Calculated properties

With PBEsol+D3(BJ), we obtain for ordered Mg₀.₅Zn₀.₅SnAs₂ (Pc) a volume of the unit cell of 415.9 Å³, a number of atoms in the cell of 16 and a volume per atom of 26.00 Å³.
With HSE06, we obtain for perovskite BiInO₃ (Pna2₁) a volume of the unit cell of 283.5 Å³ and a number of formula units Z of 4.
Calculations on WN (P6₃/mmc) with PBEsol yield a cell volume V of 39.69 Å³, a number of formula units Z of 2 and a volume per atom of 9.923 Å³.
With vdW-DF2, we obtain for Mg₂RuAl (P6₃/mmc) a volume of the unit cell of 147.9 Å³ and a number of formula units Z of 2.
Calculations on InGaO₃ (Cmc2₁) with r²SCAN+D3(BJ) yield a volume of the conventional unit cell (Z = 4) of 246.4 Å³.
With PBE+D3(BJ), we obtain for Bi₂Se (P-3m1) a volume of the unit cell (Z = 4) of 363.1 Å³.
With PBEsol, we obtain for Li₂SiSe₃ (Cc) a unit cell volume of 538.5 Å³ and a number of atoms in the cell of 24.
Calculations on PbZr₂SnO₆ (R3m) with r²SCANh yield a unit cell volume (hexagonal axes, 30 atoms) of 439.2 Å³.
With HSE06, we obtain for TlHgO₂Cl (C2/m) a cell volume V of 389.6 Å³, a number of atoms in the cell of 20 and a volume per atom of 19.48 Å³.
Calculations on MoMnIrGe (F-43m) with r²SCAN (remark: doubtful) yield a unit cell volume of 224.7 Å³ and a number of formula units Z of 4.
Calculations on MoNbAl₂ (P4/mmm) with PET-OMAD-S (machine-learned potential) yield a volume of the conventional unit cell of 62.69 Å³ and a number of atoms in the cell of 4.
Calculations on CaAgZn₂Al (Imm2) with LDA yield a volume of the conventional unit cell of 184.1 Å³, a number of formula units Z of 2 and a volume per atom of 18.41 Å³.
Calculations on HfGeO₄ (P-42₁m) with r²SCAN yield a conventional cell volume (Z = 2) of 130.2 Å³.
With PBEsol, we obtain for InGa4As5 (R3m) a unit cell volume (hexagonal axes) of 712.4 Å³, a number of formula units Z of 3 and a volume per atom of 23.75 Å³.
Calculations on Ca₂LaYMg₂Ta₂O₁₂ (P1) with r²SCAN yield a cell volume of 241.6 Å³ and a number of formula units Z of 1.
Calculations on TiNiGe (P-62m) with PET-OMat-S (machine-learned potential) yield a conventional cell volume of 125.8 Å³, a number of formula units Z of 3 and a volume per atom of 13.98 Å³.